First-principles data

Formula & Symmetry & System & Theory & Remark & Result \\
\hline
MgS & P3m1 & - & mBJ & - & m$_h$* (harmonic average over directions) 1.329 m_e \\
AgMn(SeO$_4$)$_2$ & P-1 & - & DFT (r2SCAN) & - & CBM effective mass 13.00 m_e \\
TbPtSi & Pnma & - & DFT (r2SCAN) & - & CIELAB lightness L* 72; color coordinate a* 2; CIELAB yellow-blue coordinate b* 5; CIELAB chroma 5 \\
CeZrV$_2$O$_6$ & R3 & - & r2SCAN+U & - & E$_{form}$ -3.13 eV atom⁻¹ \\
CuSb$_2$Se$_6$ & C2/m & - & r2SCAN+rVV10 & - & average distance from the Sb site to its 7 nearest neighbors 2.986 Å \\
Ba$_3$Cu$_6$SiGe$_2$ & C2/m & C2/m order with 56% unlike pairs & HSEsol & doubtful: it includes the strain energy of another functional's geometry & E$_{rel}$ (reference: C2/m ordering, 67% unlike pairs) -0.116 meV/atom \\
AgCuSn & F-43m & (110) surface, 8.6 Å film & hybrid DFT (HSE06) & doubtful & WF 4.35 eV \\
ZrTiIr & Imma & - & DFT (r2SCAN) & - & calculated band-gap energy 0.00 eV \\